We ran DFT-r2SCAN on tetragonal WFeNiIr (space group I4̄m2) and found that its ε′(633 nm) is 5.4 and its imaginary permittivity ε″ at 633 nm is 36.
We ran DFT-r2SCAN on Hf3Ir5B2 (space group P4/mbm) and found that its ε′(633 nm) is 19 and its imaginary permittivity ε″ at 633 nm is 15.